{"compound": "Br8 Np1 Tl1 Zn2", "space_group": "R-3", "method": "r²SCAN+rVV10", "sizes of spin moments (with spin-orbit coupling, Np) [μB]": 3.63, "net spin moment (with spin-orbit coupling) [μB per formula unit]": 3.88}
{"compound": "non-crystalline Ni61Si39", "method": "DFT-r2SCAN", "remark": "a learned potential made the glass; not converged", "thermopower at 300 K [μV/K]": 1.5}
{"compound": "C2 Hg1 N2 S2", "space_group": "C2/m", "system": "at 2 GPa", "method": "HSE06+D3", "lowest optical phonon at the zone centre (negative if imaginary) [cm⁻¹]": 17.66}
{"compound": "antimony trifluoride", "space_group": "Ama2", "method": "r²SCAN+rVV10", "electron mass (along c) [m_e]": 1.4, "electron mass (along a) [m_e]": 1.6, "electron mass (along b) [m_e]": 1.9}
{"compound": "Ag1 As1 Cu2 S4", "space_group": "I-42m", "method": "DFT-HSE06", "volume [Å³/atom]": 19.8}
{"compound": "Ca1 Hf1 La2 O6", "space_group": "P21/c", "method": "DFT-r2SCAN", "mean on site force constant (Ca) [N/m]": 172, "mean on site force constant (La) [N/m]": 182, "mean on site force constant (Hf) [N/m]": 368, "mean on site force constant (O) [N/m]": 153}
{"compound": "Ca1 In2 Ni1", "space_group": "Cmcm", "method": "DFT-r2SCAN", "field gradient Vzz (Ca) [×10²¹ V/m²]": 2.20, "field gradient's asymmetry (Ca)": 0.84, "quadrupole coupling size (Ca) [MHz]": 2.17, "highest NQR line (Ca) [MHz]": 0.431, "field gradient Vzz (Ni) [×10²¹ V/m²]": -1.98, "field gradient's asymmetry (Ni)": 0.31}
{"compound": "ordered Hf0.5Ti0.5PdSn", "space_group": "Pm", "method": "DFT-r2SCAN", "elastic constant (C11) [GPa]": 216, "elastic constant (C12) [GPa]": 79.2, "elastic constant (C13) [GPa]": 102, "elastic constant (C22) [GPa]": 217, "elastic constant (C23) [GPa]": 102, "elastic constant (C33) [GPa]": 194}